{"formula": "Sr3LaBi3", "sg": "No. 198", "case": "temperature: 600, bands: hse06, carriers: electrons, doping: 19", "xc": "AMSET without the carriers' screening of phonons (r2SCAN's bands fitted to HSE06's, with spin-orbit coupling)", "Seebeck coefficient calculated with AMSET at 600 K and an electron concentration of 10¹⁹ cm⁻³ [uV/K]": -492}
{"formula": "Na2AuCoO4(010) surface", "sg": "No. 38", "case": "9.0 Å thin film", "xc": "HSE06", "remark": "not the ground state", "maximum local spin moment [μ_B]": 1.750}
{"formula": "LuScPdB3C3Bi", "sg": "No. 146", "xc": "r2SCAN", "net magnetization [μB per atom]": 0.00}
{"formula": "Bi6TeO12", "sg": "No. 148", "case": "interstitial H atom (H_i), at the allowed chemical potentials that minimize its formation energy", "xc": "r2SCAN+rVV10 with HSE06 band edges", "remark": "further charges may be stable", "defect formation enthalpy with the Fermi energy at midgap [eV]": 0.41}